Calculated properties

Compound & Space group & System & Functional & Gaps to the conduction edge at other points (near k = (0, 0.26, 0)) [eV] & Gaps to the conduction edge at other points (zone-boundary point k = (0, 0, 0.5)) [eV] \\
\hline
Bi1.792Sb0.208S3 & Pnma & random alloy & DFT-HSE06 & 2.08 & 2.08 \\